Crystal	Symmetry	System	Theory	Remark	Result
MgPd$_{2}$PtB	P4/mmm	-	DFT-r2SCAN	-	EFG V$_{zz}$ (Mg) 0.53 ×10²¹ V/m²; η of the EFG at Mg 0.00; absolute value of the nuclear quadrupole coupling constant of magnesium 2.54 MHz; highest Mg NQR frequency 0.761 MHz; η of the EFG at Pd 0.93
Ba2Hf7O16	R-3	-	r2SCAN + spin-orbit coupling	-	spin-splitting energy ΔE (VB) 0.00 meV; linear-in-k valence-band spin-splitting parameter 0.00 eV Å; magnitude of the conduction-band spin splitting 0.00 meV; k-linear conduction-band spin-splitting coefficient 0.00 eV Å
Mg$_{2}$TeSe	P4/mmm	-	DFT-r2SCAN	-	ΔE$_{f}$ -1.17 eV/atom
(11-20) Cu$_{4}$GaTe$_{5}$ surface	R3m	8.3 Å thin film	MVS	-	work function φ 5.32 eV
GaS	P-6m2	at 600 K	r2SCAN+rVV10	-	median speed of the phonons responsible for heat conduction along the hardest heat-flow direction 1.4 km/s; median lifetime of the phonons responsible for heat conduction along the hardest heat-flow direction 31 ps
Na$_{4}$Sc$_{3}$AlTe$_{8}$	R-3m	-	r2SCAN+rVV10	-	E$_{hull}$ 31 meV/atom; cohesive energy of the solid 3.79 eV/atom; ρ 4.71 g/cm^3; formation energy per atom including spin-orbit coupling -1.221 eV/atom; D(E$_{F}$) with spin-orbit interaction 0.004 per eV per atom
PbGe$_{3}$Se$_{4}$	Pm	-	r2SCAN+rVV10	-	ρ 6.21 g/cm^3; E$_{hull}$ (compound itself excluded from the hull) 45 meV/atom; cohesive energy of the solid 3.57 eV/atom
As$_{2}$Se$_{2}$Cl	P-1	-	r2SCAN+rVV10	-	m$_{e}$* 0.82 m0
Nb7Ni6	R-3m	-	DFT-r2SCAN	-	free-carrier plasma frequency 2.81 eV; √⟨v_F²⟩ 2.07 ×10⁵ m/s; product of resistivity and mean free path 14.5 ×10⁻¹⁶ Ω m²; ħω_p,min 2.62 eV; maximum Drude plasma frequency 3.16 eV; ρ × λ (best axis) 12.2 ×10⁻¹⁶ Ω m²
Nb$_{2}$PdSi$_{2}$	Immm	-0.75% strain applied along the [100] axis	PET-OMat-S (machine-learned potential)	-	V/N 15.5 Å^3/atom
NiPd$_{2}$Cu	Fm-3m	-	DFT-r2SCAN	-	m(Ni) 1.06 μ_B; m(Pd) 0.19 μ_B; m(Cu) 0.05 μ_B
NbMo2Se4S2	R3m	-	r2SCAN+rVV10	-	ΔE$_{f}$ -0.91 eV/atom
Ba$_{2}$RhO$_{3}$F	P4/nmm	-	DFT-r2SCAN	-	square root of the per-axis mean-square displacement (MSD) of Ba at 0 K 0.036 Å; square root of the per-axis mean-square displacement (MSD) of Rh at 0 K 0.032 Å; square root of the per-axis mean-square displacement (MSD) of O at 0 K 0.061 Å; square root of the per-axis mean-square displacement (MSD) of F at 0 K 0.075 Å
Pt$_{2}$NiCu$_{5}$	Pbam	-	r2SCAN+rVV10	-	density of states within about 0.4 eV of the Fermi energy 0.691 states/eV per atom
hexagonal V$_{2}$AlC(0001)/cubic ZrC(100) junction	-	-	r2SCAN+rVV10	-	work per unit area to separate the interface into two free surfaces 3.74 J/m2; shortest interatomic distance across the interface 2.08 Å; work function difference (V$_{2}$AlC minus ZrC) 0.722 eV
PdPt$_{2}$Sn$_{4}$	R-3m	-	PBEsol + spin-orbit coupling	-	relative increase in electrical resistivity with temperature at 300 K 0.34 % per K; 77 K resistivity 2.6 μΩ-cm; lowest 8 nm nanowire resistivity among the three axes at 300 K 22 μΩ-cm; current-weighted electron mean free path at 300 K 11 nm; Drude lifetime τ$_{D}$ at T = 300 K 11 fs; carrier thermal conductivity at 300 K according to the Wiedemann–Franz law 58 W/(m·K)
pyrochlore Y2Ge2O7	Fd-3m	-	an optimally tuned hybrid (PBE-based)	-	optimally tuned short-range exact-exchange fraction 26.3 %; spread of the WF selected for tuning 1.01 Å²
I6LiNpTl	P-31c	-	r2SCAN+U	-	J$_{s}$ 0.089 T
SrTaAsO6	P312	-	DFT-r2SCAN	-	powder d$_{eff}$ 1.31 pm/V; maximum SHG coefficient d for parallel pump and harmonic polarizations 1.89 pm/V; Miller δ 0.073 pm/V
Zr$_{6}$Ta$_{3}$Ir$_{2}$Rh	Cmmm	biaxially strained by +2.25% in the (100) plane, cell otherwise fixed	DFT-PBEsol	-	frequency of the lowest Γ-point optical mode (negative values denote imaginary frequencies) 20.90 1/cm
Ba$_{2}$SiSb$_{2}$As$_{2}$	Fdd2	temperature: 300, bands: hse06, carriers: electrons, doping: 19	perturbation theory (r2SCAN)	-	ε$_{∞}$ used in AMSET 11.9
a-Si–Mg–Ge–O (23.6 at.% Si, 7.1 at.% Mg, 5 at.% Ge and 64.3 at.% O)	-	-	r2SCAN+rVV10	a learned potential made the glass; the cells have voids; this method failed its lab check; its conductivities tend to be low	Allen–Feldman thermal conductivity κ$_{AF}$ at T = 100 K 0.450 W/(m·K); Allen–Feldman thermal conductivity κ$_{AF}$ at T = 150 K 0.614 W/(m·K); Allen–Feldman thermal conductivity κ$_{AF}$ at T = 200 K 0.723 W/(m·K); Allen–Feldman thermal conductivity κ$_{AF}$ at T = 250 K 0.799 W/(m·K); Allen–Feldman thermal conductivity κ$_{AF}$ at T = 400 K 0.929 W/(m·K); Allen–Feldman thermal conductivity κ$_{AF}$ at T = 500 K 0.976 W/(m·K)
Ca(VO)2(PO4)2·4H2O	P1	-	r2SCAN+U	-	C$_{45}$ -0.2 GPa; C$_{46}$ 2.9 GPa; C$_{56}$ 1.4 GPa
Ba6BiP3	P21/m	-	r2SCAN+rVV10 shifted to the HSE06 gap	-	n$_{∞}$ 2.83; high-frequency dielectric constant ε$_{∞}$ 8.00; index of refraction n for 589 nm light 3.41; long-wavelength Δn 0.047; birefringence at a wavelength of 589 nm 0.627; threshold energy for direct absorption of 1 per micrometer 1.01 eV
NaAgFeF$_{6}$	P4$_{2}$nm	-	r2SCAN+U	-	ΔE$_{f}$ -2.28 eV/atom
monoclinic Ga$_{2}$O$_{3}$	-	In$_{\mathrm{Ga}}$-Li$_{\mathrm{Ga}}$ pair	DFT-HSE06	the host may rearrange around In_Ga–Li_Ga(+2)	pair binding energy for Fermi level at the host's own trapped hole's level (energy cost of separating the pair) 0.31 eV
SrIr2B2	Fddd	electrons	HSE06 + spin-orbit coupling	-	peak τ-scaled power factor σS²/τ at 600 K 0.018 ×10¹⁰ W/(m K² s); peak τ-scaled power factor σS²/τ at 900 K 0.073 ×10¹⁰ W/(m K² s)
Tl$_{2}$AgCuS$_{2}$	Ibam	-	r2SCAN+rVV10	-	valence band DOS mass 2.3 m0; effective density of states in the valence band at 300 K 8.7e+19 cm⁻³; energy separation between the two highest valence bands 0.55 eV
BaNd$_{2}$Mo$_{4}$O$_{16}$	C2/c	-	DFT-r2SCAN	-	effective mass of holes at 2° to the bc-plane normal 3.8 m0; b-axis hole effective mass 6.4 m0; hole effective mass at 2 degrees from the crystallographic c direction 12 m0
Pd$_{2}$AgCu$_{3}$	P4/mmm	-	DFT-r2SCAN	-	V/N 13.6 Å^3/atom
Ni$_{2}$SeS	Cmm2	-	DFT-r2SCAN	-	partial DOS of Ni 3d states at E$_{F}$ per eV and Ni atom 1.21; partial DOS of Se 4p states at E$_{F}$ per eV and Se atom 0.78; partial DOS of S 3p states at E$_{F}$ per eV and S atom 0.66
Li$_{4}$Ba$_{2}$SrAs$_{4}$	Immm	-	DFT-r2SCAN	-	electron density-of-states effective mass 1.3 m0; effective DOS N$_{c}$ (T = 300 K) 3.9e+19 cm⁻³; splitting between the lowest and second-lowest conduction bands 0.90 eV; hole mass 0.41 m0; valence band DOS mass 0.61 m0; effective density of states in the valence band at 300 K 1.2e+19 cm⁻³